compound & symmetry & functional & calculated energy band gap [eV] \\
\hline
AuPH & R$\bar{3}$m & r2SCAN meta-GGA & 1.89 \\